Computed values

* LaNiGa2 (space group #166): r2SCAN mean Bader basin volume (La) 24.2 Å³, mean Bader basin volume (Ni) 17.3 Å³, mean Bader basin volume (Ga) 19.2 Å³
* Ba3Bi2WO9 (space group #165): r2SCAN gap slope with pressure -38.8 meV/GPa, calculated gap slope with log volume 4.05 eV, calculated least direct gap slope with log volume 4.05 eV, hydrostatic bulk modulus 104 GPa
* Ir7Cd (space group Fm-3m), on the lattice of Ir7Ga: SevenNet-0 (machine-learned potential) shear modulus (Hill average) 72.97 GPa, Young's modulus (Hill average) 203.9 GPa, elastic constant C11 377.3 GPa, elastic constant C12 308.0 GPa, elastic constant C44 119.5 GPa, Poisson's ratio (Hill average) 0.397
* H5As3O10 (space group #2): r2SCAN+rVV10 energy above hull 0.0 meV/atom, cohesive energy 3.94 eV/atom, density 3.63 g/cm³
* K2Hg3Ge2S8 (space group C2): r2SCAN+rVV10 mean on site force constant (K) 30 N/m, mean on site force constant (Hg) 112 N/m, mean on site force constant (Ge) 266 N/m, mean on site force constant (S) 130 N/m
* SrCuGa (space group #198): r2SCAN unscreened plasma energy of free electrons 2.50 eV, lowest plasmon 11.38 eV, plasmonic quality −ε1/ε2 at 633 nm 0.29, sunlight absorbed by an opaque piece 41 %, daylight through a 10 nm film 25 %, mean interband ε2 from 800 to 2500 nm 34
* ZrRhIrIn (space group #216): r2SCAN wavelength (dip in reflectance) 500 nm, reflectance (dip in reflectance) 38 %
* C12H11ClN4O4 (space group #2): r2SCAN+rVV10 mean Bader charge (C) 0.41 e, mean Bader charge (H) 0.21 e, mean Bader charge (O) -0.87 e, mean Bader charge (N) -0.90 e, mean Bader charge (Cl) -0.20 e